cesium lanthanum sulfide (CsLaS<sub>2</sub>) (R-3m) / r²SCAN+rVV10 / S 3p-band center vs. VBM (occupied states) -0.88 eV
thallium strontium mercury bromide (Tl<sub>2</sub>SrHgBr<sub>6</sub>) (R3) / r²SCAN+rVV10 / Br 4p-band center vs. VBM (occupied states) -1.32 eV